Computed values

## WLaSr3N5 (space group P2_1/c, monoclinic)
r2SCAN meta-GGA results
conventional cell volume: 730.0 Å³
number of formula units Z: 4

## In6P5Sb (space group P3m1, trigonal)
r2SCAN meta-GGA results
volume of the conventional unit cell: 326.7 Å³
number of formula units Z: 1

## NiP2O6 (space group C2/c, monoclinic)
r2SCAN+U results
conventional cell volume (72 atoms): 832.3 Å³
volume per atom: 11.56 Å³

## Ni5Co2Fe (space group P2/m, monoclinic)
r2SCAN meta-GGA results
volume of the unit cell (Z = 1): 85.96 Å³

## AuTi4N3 (space group P63/mmc)
r2SCAN meta-GGA results
volume of the conventional unit cell: 182.1 Å³
number of atoms in the cell: 16

## Pb2SeTe (space group Pmn2_1, orthorhombic)
rev-vdW-DF2 results
cell volume V: 257.7 Å³
number of formula units Z: 2
volume per atom: 32.21 Å³

## B2 TiZn (space group Pm-3m)
MACE-MPA-0 (machine-learned potential) results
cell volume (Z = 1): 30.93 Å³
volume per atom: 15.46 Å³

## Rh3Ir7 (space group C2/m, monoclinic)
DFT (PBEsol) results
volume of the unit cell (Z = 2): 277.4 Å³
volume per atom: 13.87 Å³

## Mg4IrAuIn2 (space group P-6m2)
DFT (PBEsol) results
conventional cell volume: 158.4 Å³
number of atoms in the cell: 8

## SiCoGe (space group Pnma, orthorhombic)
PET-OMat-S (machine-learned potential) results
conventional cell volume: 173.4 Å³
number of atoms in the cell: 12

## InScYN3 (space group Imm2, orthorhombic)
DFT (PBEsol) results
unit cell volume (Z = 2): 152.6 Å³
volume per atom: 12.72 Å³

## GaPt2Cr (space group P4/mmm, tetragonal)
PET-OMat-S (machine-learned potential) results
unit cell volume (4 atoms): 59.93 Å³

## LiGeTaO5 (space group P2_1/c, monoclinic)
r2SCAN meta-GGA results
volume of the unit cell (Z = 4): 401.6 Å³
volume per atom: 12.55 Å³

## In2YBa (space group P4/mmm, tetragonal)
r2SCAN+rVV10 results
volume of the conventional unit cell (4 atoms): 125.6 Å³

## In2Au (space group I4/mcm, tetragonal)
r2SCAN meta-GGA results
unit cell volume (Z = 4): 266.7 Å³

## SnSr2I6 (space group C2/m, monoclinic)
PET-OMat-S+D3(BJ) (machine-learned potential) results
volume of the unit cell (Z = 2): 781.0 Å³

## ScIn3N4 (space group Pm, monoclinic)
r2SCAN meta-GGA results
cell volume V (8 atoms): 122.8 Å³

## C18H16CuNa2O16 (space group P-1, triclinic)
r2SCAN+rVV10 results
unit-cell volume (Z = 1): 490.2 Å³
volume per atom: 9.250 Å³

## Sn2Sb2O5 (space group C222_1, orthorhombic)
r2SCAN meta-GGA results
unit cell volume: 2330 Å³
number of atoms in the cell: 144

## AlNaSe2 (space group P-3m1, trigonal)
BEEF-vdW results
unit cell volume: 86.54 Å³
number of atoms in the cell: 4
volume per atom: 21.63 Å³

## AuLaSi (space group I-4m2, tetragonal)
r2SCAN meta-GGA results
cell volume V: 281.6 Å³
number of atoms in the cell: 12

## AgNCO (space group P2_1/m, monoclinic)
rVV10 results
cell volume V (Z = 2): 120.4 Å³

## GaLaO3 (space group Pm-3m, cubic)
WC results
unit-cell volume (Z = 1): 59.18 Å³

## HgF2 (space group Fm-3m)
DFT-LDA results
cell volume (Z = 4): 158.0 Å³